## C18H28Cl4N4O10S2Zn (P-1)
r2SCAN+rVV10 results
average partial charge on nitrogen by Bader partitioning: -1.31 e
average partial charge on hydrogen by Bader partitioning: 0.07 e
average partial charge on zinc by Bader partitioning: 1.48 e
average partial charge on carbon by Bader partitioning: 0.50 e
average partial charge on oxygen by Bader partitioning: -1.34 e
average partial charge on sulfur by Bader partitioning: 3.48 e